{"formula": "Na2Al2STeSe2", "sg": "C2", "xc": "r2SCAN", "density [g/cm³]": 3.225, "mean distance to the nearest neighbour [Å]": 2.466, "lattice constant a [Å]": 11.38, "lattice constant b [Å]": 6.623, "lattice constant c [Å]": 6.723, "β of the conventional cell [°]": 122.0}
{"formula": "orthorhombic CaAg2HfO4", "sg": "Pbcn, no. 60", "xc": "r2SCAN", "density [g/cm³]": 6.77, "energy above competing phases [meV/atom]": 14, "cohesive energy [eV/atom]": 5.52}
{"formula": "tetragonal CaAu4Cd2", "sg": "I4/mmm, no. 139", "xc": "r2SCAN", "density [g/cm³]": 12.30, "energy above competing phases [meV/atom]": -21, "cohesive energy [eV/atom]": 3.05, "states at Fermi level [per eV per atom]": 0.27}
{"formula": "triclinic ZrMo6S8", "sg": "P1, no. 1", "xc": "r2SCAN", "density [g/cm³]": 5.52, "energy above competing phases [meV/atom]": -23, "cohesive energy [eV/atom]": 5.18}
{"formula": "tetragonal AuGe5Se4", "sg": "I4/mmm, no. 139", "xc": "r2SCAN", "density [g/cm³]": 6.83}
{"formula": "trigonal YAg8Al7O16", "sg": "P-3m1, no. 164", "xc": "r²SCANh", "density [g/cm³]": 6.25, "energy above competing phases [meV/atom]": 78}
{"formula": "tetragonal ZrAu2AsP", "sg": "P4/nmm, no. 129", "xc": "r²SCAN+rVV10", "density [g/cm³]": 10.58, "energy above competing phases [meV/atom]": 126, "cohesive energy [eV/atom]": 4.55, "states at Fermi level [per eV per atom]": 0.19}
{"formula": "glassy Hf0.62Mg0.17Zr0.15Si0.06O1.544N0.191", "xc": "r²SCAN+rVV10", "remark": "a learned potential made the glass", "density [g/cm³]": 7.65}